Calculated properties

r²SCAN predicts that a (10-14)-oriented surface of U2SbTe (No. 166) has an E_ads(N) from r2SCAN of -0.56 eV. r²SCAN gives a (001)-oriented surface of Co5Rh16Ge7 (cobalt rhodium germanide) (No. 123) (slab: large) an E_ads(N) from r2SCAN of -0.63 eV, an E_ads(O) from r2SCAN of 0.73 eV and an E_ads(N) − E_ads(O) (r2SCAN) of -1.35 eV.